Simulation summary

Cu [Fm$\bar{3}$m]
functional: vdW-DF3-opt2
volume of the unit cell (4 atoms): 46.72 Å³